At the HSE06+D3 level, Bi$_{4}$Se$_{3}$ (space group R$\bar{3}$m) shows a net spin moment of 0.00 μB/atom.
At the r²SCAN+U level, Cr2PaNpO8 (space group C2) shows a net spin moment of 0.17 μB/atom.
At the r²SCAN+rVV10 level, Cd2TeSe (space group P-4m2) shows a net spin moment of 0.00 μB/atom.
At the revTPSS level, NiCu3Zn2 (space group P4/mmm) shows a net spin moment of 0.00 μB/atom.
According to r²SCAN+rVV10, BeZn$_{3}$Te$_{4}$ (space group Cmcm) has a net spin moment of 0.00 μB/atom.
At the r2SCAN level, hexagonal Mn5Si3 (space group P63/mcm) shows a net spin moment of 1.75 μB/atom.
At the r2SCAN level, RuMgLa$_{4}$ (space group F$\bar{4}$3m) shows a net spin moment of 0.00 μB/atom.
At the r2SCAN level, double perovskite ReLa$_{2}$LiO$_{6}$ shows a net spin moment of 0.00 μB/atom.